- PdSe2 [P-3m1]: r²SCAN+rVV10 layer thickness between outermost nuclei 2.67 Å, layer strain when freed -2.3 %, layer spacing in the crystal 4.90 Å, shortest contact between layers 3.16 Å
- Dy2OS2 [Pnma]: r²SCAN rms displacement at 298 K (Dy, a) 0.082 Å, rms displacement at 298 K (Dy, b) 0.074 Å, rms displacement at 298 K (Dy, c) 0.076 Å, rms displacement at 298 K (O, a) 0.077 Å, rms displacement at 298 K (O, b) 0.075 Å, rms displacement at 298 K (O, c) 0.076 Å
- Zr3AlO [Cmcm]: r²SCAN electrons per atom (filled shells, Zr 4d) 3.0, band centre from the Fermi level (filled shells, Zr 4d) -1.92 eV, electrons per atom (filled shells, Al 3p) 2.4, band centre from the Fermi level (filled shells, Al 3p) -2.19 eV, electrons per atom (filled shells, O 2p) 4.8, band centre from the Fermi level (filled shells, O 2p) -7.08 eV
- LaNiIn4 [Cmcm], XPS La 3d signal, reference: fcc lanthanum, in space group 225: r²SCAN initial state part of the shift 0.24 eV
- Ag2ZnAlSe4 [I-4]: r²SCAN+rVV10 energy of formation -0.52 eV/atom
- Cd5HgZn2S8 [P3m1]: r²SCAN lowest optical phonon at the zone centre (negative if imaginary) 18.51 cm⁻¹, mean lattice thermal conductivity at 300 K 2.573 W/(m K), lattice thermal conductivity across the c axis at 300 K 3.096 W/(m K), lattice thermal conductivity along the c axis at 300 K 1.529 W/(m K), mean lattice thermal conductivity at 300 K with a single isotope of each element 2.627 W/(m K)
- wurtz-stannite AgCd2GaS4: GLLB-SC hole mass (harmonic mean over directions) 0.563 m_e
- CdIn2Se4 [I-42m]: r²SCAN+rVV10 lattice thermal conductivity along a at 300 K by the Boltzmann equation in r2SCAN 4.83 W/(m K), lattice thermal conductivity along b at 300 K by the Boltzmann equation in r2SCAN 4.83 W/(m K), lattice thermal conductivity along c at 300 K by the Boltzmann equation in r2SCAN 3.28 W/(m K), free path beyond which half of the heat is carried at 300 K by the Boltzmann equation in r2SCAN 44.3 nm, mean lattice thermal conductivity with one isotope of each element at 300 K by the Boltzmann equation in r2SCAN 4.39 W/(m K), share of the heat-carrying phonons' scattering that is by four-phonon collisions at 300 K by the Boltzmann equation in r2SCAN 13.0 %
- RuCu4Zn5 [Pmmm]: r²SCAN net moment 0.00 μB/atom
- BaMg2AgAu [I4mm]: r²SCAN mean Bader basin volume (Ba) 28.4 Å³, mean Bader basin volume (Mg) 9.3 Å³, mean Bader basin volume (Ag) 39.7 Å³, mean Bader basin volume (Au) 42.6 Å³
- Sr2ZnInO5 [Cmc21]: r²SCAN shear modulus 55.4 GPa, Young's modulus 144 GPa, Poisson ratio 0.30, density 5.92 g/cm³, hydrostatic bulk modulus 115 GPa, universal anisotropy index 0.17
- HfIrAl2 [Cmcm], (010) surface, 14.3 Å film: r²SCAN surface energy 1.98 J/m2